With PBEsol, we obtain for yttrium scandium gallium nitride (Y₂ScGaN₄) in Pmm2 a volume of the unit cell of 99.24 Å³ and a number of formula units Z of 1.
With HSE06, we obtain for KRb5Ag2Br4 in C2/m a volume of the unit cell of 1060 Å³ and a number of formula units Z of 2.